DFT-HSE06 predicts that TaNbW2Co8 in No. 156 has a cell volume V of 143.3 Å³, a number of formula units Z of 1 and a volume per atom of 11.94 Å³.
r²SCAN+rVV10 gives LuPtZn in Pnma a cell volume V of 219.0 Å³ and a number of formula units Z of 4.
DFT-HSE06 gives ZrGa in No. 63 a cell volume V (Z = 4) of 153.7 Å³.
DFT-r2SCAN predicts that Ba2MgGa3 in Cm has a cell volume V (12 atoms) of 332.3 Å³.
DFT-PBE predicts that Ta3Nb in Fm-3m has a cell volume V of 291.8 Å³ and a number of formula units Z of 4.
DFT-r2SCAN predicts that Y3As2Se in No. 71 has a cell volume V of 293.0 Å³ and a number of atoms in the cell of 12.
r²SCAN+SOC gives Ba4Mg3Cu in P4/mmm a cell volume V of 309.9 Å³ and a number of formula units Z of 1.
r²SCAN+rVV10 gives Sm4(HO2)(SeO4)4(OH)3 in No. 1 a cell volume V of 438.6 Å³, a number of atoms in the cell of 33 and a volume per atom of 13.29 Å³.